Computed values

Mg$_{2}$VO$_{3}$ in P$\bar{3}$m1; r2SCAN+U with independent particles and r2SCAN+U's gap; independent-particle electronic dielectric constant 3.84; absorption coefficient at 589 nm 0.00 per μm; theoretical maximum solar cell efficiency for a film 30 nm thick 0.47 %